DFT results

[r2SCAN with HSE06 band edges] SnBeAsP in I2_12_12_1, C substitutional on As, defect formation energy minimized over growth conditions: formation energy for E_F in the middle of the band gap = 2.12 eV
[r2SCAN with HSE06 band edges] RhF3 in R-3c, O on F's site, in the growth that favours it most: formation energy for E_F in the middle of the band gap = 0.39 eV
[r2SCAN+rVV10 with HSE06 band edges] InGeTe3 in R-3, O substitutional on Te, defect formation energy minimized over growth conditions: formation energy for E_F in the middle of the band gap = 1.56 eV
[r2SCAN with HSE06 band edges] LaBiCu2O2S2 in P4mm, S vacancy, site 1a at 0 0 0.51, in the growth that favours it most (remark: further charges may be stable): formation energy for E_F in the middle of the band gap = 1.73 eV
[r2SCAN+rVV10 with HSE06 band edges] In3Sc2YSe6 in C2/m, missing In atom, 4h position, fractional coordinates 0, 0.16, 0.5, optimal growth conditions for forming this defect (remark: Its formation energy is below zero at every Fermi level, so either the crystal takes up this defect in bulk, or a competing phase that would limit it isn't listed): formation energy for E_F in the middle of the band gap = -0.56 eV
[r2SCAN+rVV10 with HSE06 band edges] Ga4Sb3As in P-43m, As on the Sb site, defect formation energy minimized over growth conditions: formation energy for E_F in the middle of the band gap = 0.01 eV
[r2SCAN+rVV10 with HSE06 band edges] ThK2SeS2 in C2/m, Pr substitutional on Th, defect formation energy minimized over growth conditions: formation energy for E_F in the middle of the band gap = 0.06 eV
[r2SCAN+rVV10 with HSE06 band edges] AlInAs2 in R3m, Mg substitutional on In, defect formation energy minimized over growth conditions: formation energy for E_F in the middle of the band gap = 0.25 eV